First-principles data

At the r2SCAN level, O-site F paired with the N interstitial (F_{O}–N_{i}) in monoclinic hafnium dioxide (P2_1/c, no. 14) (remark: F_O–N_i can rearrange into a lower defect; N_i can rearrange into a lower defect) shows an E_b (F_{O}⁺¹ + N_{i}⁺³ ⇌ (F_{O}-N_{i})⁺⁴, positive if bound) of -0.37 eV, an E_b (F_{O}⁺¹ + N_{i}⁺² ⇌ (F_{O}-N_{i})⁺³, positive if bound) of -0.20 eV, an E_b (F_{O}⁺¹ + N_{i}⁺¹ ⇌ (F_{O}-N_{i})⁺², positive if bound) of -0.07 eV and an E_b (F_{O}⁺¹ + N_{i}⁻¹ ⇌ (F_{O}-N_{i})⁰, positive if bound) of 0.56 eV.

At the HSE06 level, a substitutional Sn impurity paired with the H interstitial (Sn_{Si}–H_{i}) in diamond cubic silicon (Fd-3m, no. 227) shows an E_b (Fermi energy at the valence band edge, positive if bound) of 0.01 eV, an E_b (Fermi energy at mid-gap, positive if bound) of 0.01 eV, an E_b (Fermi energy at the conduction band edge, positive if bound) of 0.22 eV and an E_b (neutral defects, positive if bound) of 0.16 eV.

At the PBE0 level, Cl on O's site next to Ga on Zr's site in monoclinic ZrO2 (P21/c) (remark: the host may rearrange around Cl_O–Ga_Zr(+4); the host may rearrange around Cl_O(+3); the host may rearrange around Ga_Zr(+1)) shows an E_b (Cl_{O}⁺³ + Ga_{Zr}⁺¹ ⇌ (Cl_{O}-Ga_{Zr})⁺⁴, positive if bound) of 2.20 eV.

At the HSE06 level, Ga-site Ca paired with interstitial Ga (Ca_{Ga}–Ga_{i}) in wurtzite gallium(III) nitride shows an E_b (Fermi energy at the valence band edge, positive if bound) of 2.58 eV, an E_b (Fermi energy at mid-gap, positive if bound) of 3.09 eV, an E_b (Fermi energy at the conduction band edge, positive if bound) of 1.00 eV and an E_b (neutral defects, positive if bound) of 3.71 eV.